Crystal; Symmetry; System; Functional; Result
Tb2Ge2O7; Fd-3m, no. 227; element: Ge; a learned potential, harmonic, on a structure that the potential relaxed and DFT didn't; "ratio of the lowest phonon gap's upper edge to its lower (1 if there is no gap) by a learned potential 1; zero-point energy by a learned potential 71.1 meV per atom; vibrational entropy at 298 K by a learned potential 195 J/(mol K); mean frequency of Ge's vibrations by a learned potential 278 cm⁻¹; root-mean-square displacement of Ge along one axis at 298 K by a learned potential 0.051 Å"
Ag3Sn with 1 of 6 Sn atoms replaced by Al; -; -; DFT (r2SCAN); "volume change on forming from the elements -4.66 %; heat of formation -0.0120 eV/atom; energy above competing phases 0.0010 eV/atom"
Ba3(VO)2(PO4)4; P-1, no. 2; -; DFT (r2SCAN); "isochoric heat capacity (50 K) 100 J/(mol K); isochoric heat capacity (100 K) 213 J/(mol K); isochoric heat capacity (200 K) 364 J/(mol K); isochoric heat capacity (298 K) 456 J/(mol K); isochoric heat capacity (600 K) 589 J/(mol K); isochoric heat capacity (1000 K) 637 J/(mol K)"
NiV9O15; P-1, no. 2; -; r²SCAN+U; "energy above hull 16 meV/atom; states at Fermi level 0.21 per eV per atom; unenhanced Sommerfeld coefficient 12.2 mJ/(mol K²); density 5.00 g/cm³"
Li2TaNbO6; R3; -; DFT (PBEsol); "mean linear thermal expansion coefficient at 300 K 11.37 10⁻⁶/K; mean Grüneisen parameter at 300 K 1.394; heat capacity at constant pressure at 300 K 193.0 J/(mol K); entropy at 298.15 K 179.1 J/(mol K)"
ScHfRuPt; F-43m; -; PBEsol+DMFT; electronic heat capacity coefficient γ 6.764 mJ/(mol K²)
TiTaFe4; F-43m; -; DFT (r2SCAN); "energy above hull 7 meV/atom; cohesive energy 5.36 eV/atom; states at Fermi level 0.66 per eV per atom; unenhanced Sommerfeld coefficient 9.30 mJ/(mol K²); density 9.43 g/cm³; formation energy with spin-orbit coupling -0.146 eV/atom"
W2TiSiC4; P3m1, no. 156; -; PBEsol+DMFT; electronic heat capacity coefficient γ 11.344 mJ/(mol K²)